DFT results

r²SCAN predicts that Sr2Ca2Zn3Si5 (P-6m2) has a PDOS(EF) of strontium 4d orbitals per eV per atom of Sr of 0.32, a PDOS(EF) of calcium 3d orbitals per eV per atom of Ca of 0.066, a PDOS(EF) of zinc 3d orbitals per eV per atom of Zn of 0.007 and a PDOS(EF) of silicon 3p orbitals per eV per atom of Si of 0.23. HSE gives InGaPSb (Pmm2) (ε_[100] = +3%, uniaxial) a minimum optical phonon frequency ω_min at the Γ point (imaginary modes negative) of 38.11 cm-1. r²SCAN gives UOs2 (P63/mmc) a μ_0M_s of 0.38 T and a spin polarization at EF of 12 %. r²SCAN predicts that Nb2Rh9Zn (P4/mmm) has a Re(ε) at 633 nm of -2.4 and an imaginary permittivity ε″ at 633 nm of 40. GGA-PBEsol gives Ti4AuHgC2 (P-6m2) an average volume per atom of 13.9 Å³/atom. HSE gives the (301) facet of kyawthuite (bismuth antimonate) (top layer BiSbO4, then BiSbO4, from the bulk band edges) a surface electron affinity χ of 4.37 eV. r²SCAN gives RhPdZnSn (F-43m) a density of states at the Fermi level of 0.51 per eV per atom. r2SCAN+U+rVV10 gives UVI6 (C2/m) a formation energy per atom of -0.94 eV/atom. r2SCAN+rVV10 predicts that magnesium germanium phosphide (001) with a cubic cadmium sulfide (100) overlayer has a smallest atom-to-atom distance between the two slabs of 2.34 Å. As measured, GeTe (R3m) at ambient pressure has a thermal conductivity of 2.04 W/(m K) (lattice part). r²SCAN gives alpha-germanium(II) telluride (R3m) (external pressure of 2 GPa) a minimum optical phonon frequency ω_min at the Γ point (imaginary modes negative) of 94.15 cm-1 and a c-axis κ_lat at room temperature of 3.279 W/(m K). r2SCAN+D3(BJ) gives Hg3Sb2Br2 (P-1) a formation energy per atom of -0.32 eV/atom. r2SCAN+U predicts that Mn3O4 (I41/amd) has an electron DOS effective mass of 2.5 m_e, a conduction band effective density of states Nc at room temperature of 9.8e+19 cm⁻³, an energy of the next same-spin conduction band above the lowest conduction band of 0.06 eV, a hole effective mass of 3.3 m_e, a mdh* of 7.4 m_e and a VB effective density of states at room temperature of 5.1e+20 cm⁻³.